First-principles data

Crystal, Symmetry, Method, Result
tetragonal AuTa, #123, r2SCAN, cell volume (Z = 1) 34.61 Å³
AgSbF9, P1, r2SCAN+rVV10, cell volume 146.8 Å³; number of atoms in the cell 11
orthorhombic TaW, #67, SCAN, cell volume 131.1 Å³; number of atoms in the cell 8; volume per atom 16.39 Å³
Hf3TaC4, Cmmm, r2SCAN+rVV10, cell volume (Z = 2) 192.0 Å³
monoclinic BaSi4O9, #5, vdW-DF2, cell volume (Z = 2) 339.3 Å³
PtCoNi2Al4, Amm2, PBEsol, cell volume (Z = 2) 196.6 Å³
monoclinic BiAgCaSe3, #11, r2SCAN+rVV10, cell volume 306.1 Å³; number of atoms in the cell 12
ZrHfC2, P4/mmm, PBEsol, cell volume 49.89 Å³; number of formula units Z 1; volume per atom 12.47 Å³
hcp Ag, P63/mmc, WC, cell volume 33.83 Å³; number of atoms in the cell 2
tetragonal InBa2O3F, #129, vdW-DF3-opt1, cell volume (14 atoms) 240.8 Å³
LiCrSe2, R-3m, r2SCAN, cell volume (hexagonal axes) 221.6 Å³; number of atoms in the cell 12
rhombohedral Cd2Ba3O3S2, #160, r2SCAN+rVV10, cell volume (hexagonal axes) 693.0 Å³; number of atoms in the cell 30
tetragonal Al3Ni12Hf, #123, PBE, cell volume (16 atoms) 186.2 Å³
trigonal VBaPO6, #149, r2SCAN+D3(BJ), cell volume (Z = 1) 114.9 Å³
tetragonal ZrCaAs, #129, r2SCAN, cell volume 140.2 Å³; number of formula units Z 2
monoclinic CdSbO2Cl, #12, r2SCAN, cell volume 354.8 Å³; number of formula units Z 4
Ta2MoWSi2C6, Cm, HSE06, cell volume 294.1 Å³; number of formula units Z 2
ZnWN2, P63mc, r2SCAN, cell volume 84.00 Å³; number of atoms in the cell 8
tetragonal Hg4CdSe5, #82, Stillinger-Weber (force field), cell volume 561.1 Å³; number of formula units Z 2
rhombohedral AlSc2YN4, #160, MACE-MPA-0 (machine-learned potential), "cell volume (hexagonal axes, Z = 3) 276.2 Å³; volume per atom 11.51 Å³"
rhombohedral ScAgSe2, #166, r2SCAN, cell volume (hexagonal axes) 316.7 Å³; number of formula units Z 3
Li2In3Ge3, P-6m2, r2SCAN, cell volume 368.8 Å³; number of atoms in the cell 16
orthorhombic K2Ca3Cu2O10C2, #64, r2SCAN, cell volume 928.7 Å³; number of atoms in the cell 76
rhombohedral ordered GeS0.2Se0.4Te0.4, #160, HSE06, cell volume (hexagonal axes) 733.4 Å³; number of atoms in the cell 30
triclinic InSb2Se, #2, HSE06, cell volume 279.3 Å³; number of atoms in the cell 8; volume per atom 34.91 Å³
trigonal Mg4Sb2O9, #165, HSE06, cell volume 322.2 Å³; number of formula units Z 2; volume per atom 10.74 Å³
orthorhombic Cs2SiP2, #72, r2SCAN+rVV10, cell volume 647.0 Å³; number of atoms in the cell 20
chalcopyrite copper indium disulfide, -, PET-MAD-S 1.6+D3(BJ) (machine-learned potential), cell volume (Z = 4) 333.8 Å³
tetragonal ScY4Sb5, #87, MACE-MPA-0 (machine-learned potential), cell volume (Z = 2) 583.3 Å³
triclinic Ga2MgSeSTe2, #1, LDA, cell volume (Z = 1) 187.0 Å³
rhombohedral Zn2Cd2SSe3, #160, HISS+SOC, cell volume (hexagonal axes) 591.9 Å³; number of formula units Z 3
trigonal Si8BC8P, #156, r2SCAN+rVV10, cell volume 188.1 Å³; number of formula units Z 1